Calculated properties

hexagonal YAlCO (space group No. 186)
functional: HSE06
computed direct gap Eg^dir: 3.11 eV
computed fundamental gap including spin–orbit effects: 2.20 eV

tetragonal Zr4MnZn3 (space group No. 123)
functional: r2SCAN
site-resolved magnetic moment (Mn): 3.40 Bohr magnetons

RbLaSe2 (0001) with a Be2C (111) overlayer
functional: r²SCAN+rVV10
work of separation: 0.18 J/m^2
shortest distance across the interface: 3.31 Å
interface dipole potential: 0.37 eV

ZrSSe on SnS
functional: r²SCAN+rVV10 with HSE06 band edges
remark: unreliable, as it has next to no gap
band offset CBM(ZrSSe) − CBM(SnS): -1.671 eV

rhombohedral La2MgGeO6 (space group No. 148), Mg vacancy (V_{Mg})
functional: r²SCAN with HSE06 band edges
remark: further charges may be stable
emission FWHM at room temperature for electron capture in charge state +2: 1.15 eV

cubic Be4Ge5As6Po(111) slab (space group No. 216)
functional: r2SCAN
remark: may be polar
surface energy σ: 0.8 J/m^2

TiMoS2Se2 (space group P-6m2)
functional: HSE06
computed bandgap: 0.0 eV

CaGe(BO3)2 (space group R-3), B vacancy
functional: r²SCAN with HSE06 band edges
triple acceptor level (2-/3-) above Ev: 4.03 eV
triple acceptor level (2-/3-) below Ec: 2.67 eV

monoclinic Yb2RhIrO6 (space group No. 12)
functional: HSE06
computed bandgap: 1.9 eV

cubic perovskite BaZrO3, shear strain of +1.5% between the [110] and [001] directions
functional: r²SCAN+D3(BJ)-ATM
ε(0): 52
expt.: unstrained BaZrO3 (cubic perovskite, Pm-3m): static permittivity = 43

monoclinic Pt5Ni7(001) slab (space group No. 12), film 11.0 angstroms in thickness
functional: HISS
computed bandgap: 0.0 eV

Ag4Hg3Sn2Se9 (space group P1), electrons
functional: HSE06 + spin-orbit coupling
Seebeck coefficient (1e+18 cm⁻³ doping, 900 K): -407 μV K⁻¹
Seebeck coefficient (1e+19 cm⁻³ doping, 900 K): -222 μV K⁻¹
Seebeck coefficient (1e+20 cm⁻³ doping, 900 K): -83 μV K⁻¹

orthorhombic In4AsBi3 (space group No. 25)
functional: SevenNet-l3i5 (machine-learned potential)
bulk modulus: 42 GPa

orthorhombic GaTeCl (space group No. 58), CB electrons
functional: HSE06 + spin-orbit coupling
Seebeck coefficient (1e+18 cm⁻³ doping, 900 K): -709 μV K⁻¹
Seebeck coefficient (1e+19 cm⁻³ doping, 900 K): -511 μV K⁻¹
Seebeck coefficient (1e+20 cm⁻³ doping, 900 K): -314 μV K⁻¹
Seebeck coefficient (1e+21 cm⁻³ doping, 900 K): -135 μV K⁻¹

1T-NbTe2, uniaxial strain ε = -0.5% along [1-100]
functional: HSE06+D3(BJ)
wavenumber of the lowest-lying optical phonon at the Brillouin zone centre (negative if imaginary): 122.2 cm^-1

tetragonal La3Ge6N11 (space group No. 100)
functional: r2SCAN
highest longitudinal-optic (LO) polar mode frequency: 1008 cm^-1

hexagonal Sc2SbP (space group No. 194)
functional: Meep, on r²SCAN
wire-grid PER at 365 nm: 26.1 dB
WGP transmittance at 365 nm: 65 %

film of SrAgP (10-14) on Te (10-10)
functional: r²SCAN+rVV10 with HSE06 band edges
band offset VBM(SrAgP) − VBM(Te): 0.129 eV
band offset CBM(SrAgP) − CBM(Te): 0.660 eV

C16H14Cl2N2 (space group P-1)
functional: r²SCAN+rVV10
conduction-band density-of-states effective mass: 4.5 m₀
effective conduction band density of states (300 K): 2.4e+20 per cm³
energy offset of the second conduction band from the first: 0.02 eV
hole mass: 12 m₀
effective hole mass for density of states calculations: 12 m₀
VB effective density of states at room temperature: 1.1e+21 per cm³

film of MgI2 (0001) on Ga2Te5 (100)
functional: r²SCAN+rVV10 with HSE06 band edges
band offset VBM(MgI2) − VBM(Ga2Te5): -0.749 eV
band offset CBM(MgI2) − CBM(Ga2Te5): 1.89 eV

trigonal Sn3Br2I4 (space group No. 164), In substituting for Sn (In_{Sn}) (next to 3 Br and 3 I), 1 in every 12 substituted
functional: rVV10
a-axis lattice constant: 4.479 Å
cell parameter along the c axis: 20.20 Å
mean distance between the dopant and its 6 nearest neighbours: 3.097 Å
relative change in mean atomic volume: -0.413 %

monoclinic C16H12K2O6 (space group No. 14), O vacancy (V_{O}), position 4e, fractional coordinates 0.42, 0.24, 0.42, with the crystal's decomposition phases as atomic reservoirs
functional: r²SCAN+rVV10 with HSE06 band edges
remark: Its formation energy is below zero at every Fermi level, so either the crystal takes up this defect in bulk, or a competing phase that would limit it isn't listed
defect formation energy of the 0 charge state for EF at the valence band edge: -0.52 eV
defect formation energy of the -1 charge state for EF at the valence band edge: 4.40 eV

tetragonal ScPd6Tl (space group No. 123)
functional: r2SCAN
enthalpy of formation: -0.6 eV/atom

rhombohedral K2LiAlH6 (space group No. 166), Al self-interstitial (Al_{i})
functional: r²SCAN with HSE06 band edges
remark: further charges may be stable
donor level (1+/0) above Ev: 2.99 eV
donor ionization energy (1+/0): 0.70 eV
acceptor ionization energy (0/1-): 3.32 eV
acceptor level (0/1-) below Ec: 0.37 eV

tetragonal FeRhSn4 (space group No. 97)
functional: r2SCAN
computed fundamental gap including spin–orbit effects: 0.00 eV

SnGeOF2 (space group C2/m)
functional: r²SCAN+rVV10
C46: 2.4 GPa

Sc3In3ZrSe8 (space group R-3m)
functional: HSE06
computed direct gap Eg^dir: 0.32 eV
computed fundamental gap including spin–orbit effects: 0.27 eV
computed smallest same-k valence-to-conduction gap with SOC: 0.30 eV

tetragonal SrMoF6 (space group No. 87), uniaxial strain ε = +2% along [110]
functional: HSE06
net magnetic moment μ: 0.2 μB per atom

tetragonal RuPt (space group No. 123)
functional: v2-sregTM
electronic DOS in a window of about ±0.4 eV centered on the Fermi energy: 1.345 states/eV per atom

monoclinic CrTiO2N (space group No. 9)
functional: PBEsol
G: 104 GPa
Young's modulus (Y): 272 GPa

monoclinic KAgMgCl4 (space group No. 11)
functional: HSE06
computed bandgap: 4.8 eV

ZnCoP2O7 (space group P-1)
functional: HSE06
size of the largest magnetic moment inside any cobalt atomic sphere: 2.63 Bohr magnetons